Simulation summary

At the r2SCAN+rVV10 level, Li₃Nd₂(BO₃)₃ (P2₁/c, monoclinic) (remark: 4f levels left out) shows a calculated band gap of 5.30 eV.

At the DFT (r2SCAN) level, Zr₂Zn (I4/mmm, tetragonal) shows a calculated band gap of 0.00 eV.

According to DD-RSH-CAM, Ba2SrAs2O8 (R-3m) has a calculated band gap of 8.35 eV.

According to DFT (r2SCAN), Ce₂Ru₂Sn (Cmmm, orthorhombic) has a calculated band gap of 0.00 eV.

At the HSEsol level, MgLaY (I4mm) shows a calculated band gap of 0.00 eV.

According to hybrid DFT (HSE06), Rb₅AmO₄ (Pmmn, orthorhombic) has a calculated band gap of 1.81 eV.

At the DD-r2SCANH with spin-orbit coupling level, NaSnN (P6₃mc, hexagonal) shows a calculated band gap of 2.10 eV.

At the hybrid DFT (HSE06) level, Ba3CaAu (Pm-3m) shows a calculated band gap of 0.00 eV.